Computed values

At the MS0 level, As3 In7 P4 (#160) (R3m order with 43% unlike pairs) shows a relative energy vs. the R3m ordering with 29% heteroatomic pairs of 0.264 meV atom⁻¹.
Experiment gives Ce1 S3 Tm1 (P21/m) a density of 5.8 g/cm³ (Ce1 S3 Tm1 type, X-ray). According to DFT-r2SCAN, Ce1 S3 Tm1 (#11) (remark: 4f levels left out) has an E above hull of 2 meV atom⁻¹, a mass density of 5.88 g/cm³ and a total magnetic moment without the Tm 4f contribution of 1 μB per formula unit.
According to r2SCAN+rVV10, LaAlTe2 (Pm) (at 600 K) has a cubic-to-harmonic force ratio in percent at classical thermal displacements of 26, a four-phonon scattering as a percentage of all scattering of heat-carrying phonons of 13 and a Wigner coherence term as a percentage of total κ_L of 3.
According to r2SCAN+rVV10, YB6(111) grown on AgAlS2(103) (remark: this method failed a lab check: work of separation) has a work of separation of 1.07 J/m².